Simulation summary

tetragonal SnRb2Br2Cl4 [I4/mmm] by r2SCAN+rVV10 => energy separation ΔE to the next valence band 0.00 eV
SrAl4S7 [Pmn21] by r2SCAN => vib. free energy (50 K) 49 meV/atom, vib. free energy (100 K) 46 meV/atom, vib. free energy (200 K) 31 meV/atom, vib. free energy (298 K) 8 meV/atom, vib. free energy (600 K) -102 meV/atom, vib. free energy (1000 K) -305 meV/atom
rhombohedral Ni-Cu-Al compound Ni3CuAl5 [R3m] by r2SCAN => net spin moment 0.00 Bohr magnetons per atom
cubic cobalt vanadium germanide Co2VGe [Fm-3m] by r2SCAN => formation energy -0.25 eV/atom
Sr2AgZn4Ga3 [P-4m2] by r2SCAN => Sr-site Vzz 1.66 ×10²¹ V/m², EFG asymmetry parameter η at the Sr site 0.47, absolute value of eQV_zz/h at the strontium nucleus 12.2 MHz, max. NQR freq. (Sr) 2.00 MHz, Ag-site Vzz 7.90 ×10²¹ V/m², EFG asymmetry parameter η at the Ag site 0.00
monoclinic HgCdZn2S3Se [Pm], biaxial ε∥ = +1.2%, (001) plane by GW (G0W0 from HSE06) => calculated smallest direct gap 1.822 eV
tetragonal potassium lithium vanadium oxide KLi2VO4 [I-42m] by r2SCAN shifted to the HSE06 gap => n∞ 1.82, ε_inf 3.31, index of refraction at 589 nm 1.86, static electronic birefringence 0.029, optical anisotropy Δn (589 nm) 0.031, νd 32
tetragonal Sc-Mn-Al compound ScMn2Al5 [I4/mmm], biaxial ε∥ = +1.6%, (001) plane by PBEsol+SOC => mean density of states in a window of roughly ±0.4 eV centred on EF 0.491 states/eV per atom, maximum local spin moment 2.501 Bohr magnetons, maximum absolute m_orb over all atomic sites 0.021 Bohr magnetons